r2SCAN run on SrYBO₄ in #11 finished: first-neighbor distance r(B–O) = 1.48 Å, first-neighbor distance r(Y–O) = 2.25 Å, first-neighbor distance r(Sr–O) = 2.57 Å